First-principles data

Within Boltzmann equation in the hybrid HSE06, with W's mass set to 96, ordered W0.5Mo0.5O2 [P-1] (temperature: 300, mass of: W, mass: 96.0) (remark: without scattering by spins) is found to have a b-axis lattice thermal conductivity κ_lat at 300 K with mass substitution on one element (HSE06, phonon BTE) of 32.62 W/(m K) and a κ_lat,c (300 K, BTE, HSE06, mass substitution on one element) of 40.48 W/(m K).